DFT results

Formula	Symmetry	Functional	Remark	Result
glassy In18.9Hf11.3Ga7.5O62.3	-	r2SCAN+rVV10	a learned potential made the glass	optical relative permittivity ε_opt 4.18; static relative permittivity 16.2
GaCoCu2	F-43m	r2SCAN + SOC	-	m_L(Co) with spins along the c direction 0.064 μ_B; Co orbital magnetic moment (spin quantization axis along a) 0.064 μ_B